Simulation summary

bismuth vanadium oxide (Bi₄V₂O₁₁) (P2₁/c), Pd substituting for Bi (Pd_{Bi})
functional: r²SCAN, against HSE06's band edges
donor CTL below the CB minimum: 2.37 eV
EA − EV: 1.35 eV
distance of the deepest charge transition level from the closer band edge: 1.35 eV

rhenium trichloride (R3̄m)
functional: HSEsol
remark: it relaxed far from the starting structure
ΔHf: -0.8 eV atom⁻¹
lab value: formation enthalpy = -264 kJ/mol (298 K)

CaMgBi (I4/mmm)
functional: r²SCAN+rVV10
Bader partial charge averaged over Ca sites: 1.35 e
Bader partial charge averaged over Mg sites: 0.95 e
Bader partial charge averaged over Bi sites: -2.30 e

Y₂MnGe₄O₁₂ (Cmme)
functional: r²SCAN+U
magnitude of the Ge quadrupole coupling constant: 48.4 MHz
frequency of the uppermost Ge NQR line: 7.85 MHz

TlSmSe2 (R-3m)
functional: r²SCAN+SOC
Seebeck tensor component Saa at 900 K without doping: 23 μV K⁻¹
Seebeck coefficient Sc of the undoped material at 900 K: 788 μV K⁻¹

indium gallium fluoride (In₂GaF₅) (C2/c)
functional: HSE06 hybrid DFT
optical dielectric constant: 3.75
index of refraction: 1.94
optical birefringence: 0.252
normal-incidence reflectivity from ε∞: 0.102
αe: 15.2 Å³ per formula unit

Cr5Se8 (C2/m)
functional: r2SCAN meta-GGA
magnetic moment per atom: 1.1 μB per atom

ZrPdZnIn intermetallic (F4̄3m)
functional: r2SCAN meta-GGA
mean atoms-in-molecules (AIM) basin volume for Zr: 14.8 Å^3
mean atoms-in-molecules (AIM) basin volume for Pd: 21.0 Å^3
mean atoms-in-molecules (AIM) basin volume for Zn: 16.4 Å^3
mean atoms-in-molecules (AIM) basin volume for In: 18.9 Å^3

B2NP (P-4m2), at 4 GPa
functional: HSE06 hybrid DFT
computed minimum direct energy gap: 2.202 eV

TaSeS (P3̄m1)
functional: HSE06 hybrid DFT
largest sphere-integrated Ta moment magnitude: 0.39 μ_B

RhPd₄Al₅ intermetallic (P4/mmm)
functional: r2SCAN meta-GGA
reflectance (λ = 450 nm): 23 %
reflectance (λ = 550 nm): 48 %
reflectance (λ = 633 nm): 71 %
reflectance (λ = 650 nm): 75 %

Cd₂Ge₂As₃P(111̄) (C2), P termination above CdGe, from the bulk band edges
functional: r²SCAN+rVV10
surface IP: 5.0 eV